double perovskite Ca2LaTaO6 / r²SCAN / average distance from the Ca site to its 6 nearest neighbors 2.445 Å